{"compound": "NbCoRuRh intermetallic", "space_group": "No. 47", "method": "r2SCAN", "unit cell volume [Å³]": 55.48, "number of formula units Z": 1}
{"compound": "B8N4As3P", "space_group": "R3m", "method": "GFN1-xTB (tight binding)", "unit cell volume (hexagonal axes) [Å³]": 458.7, "number of atoms in the cell": 48, "volume per atom [Å³]": 9.556}
{"compound": "CsGaCr2O8 (cesium gallium chromium oxide)", "space_group": "No. 12", "method": "r2SCAN", "unit cell volume [Å³]": 397.4, "number of atoms in the cell": 24}
{"compound": "NaYO2 (sodium yttrium oxide)", "space_group": "No. 194", "method": "BEEF-vdW", "unit cell volume (Z = 2) [Å³]": 115.6}
{"compound": "WMoIrCoCu4", "space_group": "Amm2", "method": "r2SCAN", "unit cell volume [Å³]": 206.8, "number of atoms in the cell": 16, "volume per atom [Å³]": 12.92}
{"compound": "MoTi", "space_group": "Pm-3m", "method": "PBEsol", "unit cell volume [Å³]": 30.53, "number of atoms in the cell": 2}
{"compound": "Ca2Rh5Ga2Sb", "space_group": "P4/mbm", "method": "r2SCAN", "unit cell volume [Å³]": 339.8, "number of formula units Z": 2}
{"compound": "TiHfB2 (titanium hafnium boride)", "space_group": "No. 38", "method": "r2SCAN", "unit cell volume [Å³]": 94.29, "number of formula units Z": 2, "volume per atom [Å³]": 11.79}
{"compound": "KCd2Mg2As3 (potassium cadmium magnesium arsenide)", "space_group": "No. 166", "method": "r2SCAN", "unit cell volume (hexagonal axes) [Å³]": 619.1, "number of atoms in the cell": 24, "volume per atom [Å³]": 25.80}
{"compound": "Mn2VSe3 (manganese vanadium selenide)", "space_group": "No. 160", "method": "r2SCAN", "unit cell volume (hexagonal axes) [Å³]": 351.0, "number of formula units Z": 3}
{"compound": "MgZn2S3 (magnesium zinc sulfide)", "space_group": "No. 36", "method": "MACE-MPA-0 (machine-learned potential)", "unit cell volume (Z = 4) [Å³]": 508.7}
{"compound": "RuRh2Pt2 intermetallic", "space_group": "No. 71", "method": "r2SCAN", "unit cell volume [Å³]": 143.0, "number of formula units Z": 2}
{"compound": "ordered Ga0.75Al0.25P0.5As0.5", "space_group": "No. 42", "method": "PBEsol", "unit cell volume (32 atoms) [Å³]": 685.4}
{"compound": "vacancy-ordered double perovskite Cs2PbCl6", "method": "MACE-MPA-0 (machine-learned potential)", "unit cell volume [Å³]": 1311, "number of atoms in the cell": 36}
{"compound": "Rb2CaH4 (rubidium calcium hydride)", "space_group": "No. 139", "method": "WC", "unit cell volume [Å³]": 288.3, "number of formula units Z": 2}
{"compound": "Ca2Pd4GaSb3 (calcium palladium gallium antimonide)", "space_group": "No. 115", "method": "r2SCAN", "unit cell volume (10 atoms) [Å³]": 214.3}
{"compound": "NbVCo", "space_group": "Imma", "method": "r2SCAN", "unit cell volume (Z = 4) [Å³]": 165.2}
{"compound": "FeNi6Rh intermetallic", "space_group": "No. 123", "method": "r2SCAN", "unit cell volume [Å³]": 89.68, "number of atoms in the cell": 8}
{"compound": "Sr3Ga intermetallic", "space_group": "No. 225", "method": "PBEsol", "unit cell volume (16 atoms) [Å³]": 576.2}
{"compound": "K2PdS2", "space_group": "Cmc21", "method": "r2SCAN", "unit cell volume [Å³]": 498.4, "number of atoms in the cell": 20, "volume per atom [Å³]": 24.92}
{"compound": "Ti3ZnN (titanium zinc nitride)", "space_group": "No. 194", "method": "PET-OMat-S (machine-learned potential)", "unit cell volume [Å³]": 139.1, "number of atoms in the cell": 10}
{"compound": "Ba3Ta2TiO9 (barium tantalum titanium oxide)", "space_group": "No. 164", "method": "HISS", "unit cell volume [Å³]": 198.3, "number of formula units Z": 1}
{"compound": "B4AlSb2PAs2", "space_group": "No. 44", "method": "BEEF-vdW", "unit cell volume [Å³]": 342.5, "number of formula units Z": 2}
{"compound": "C3Si7", "space_group": "R3m", "method": "MS-B86bl", "unit cell volume (hexagonal axes, 30 atoms) [Å³]": 397.5, "volume per atom [Å³]": 13.25}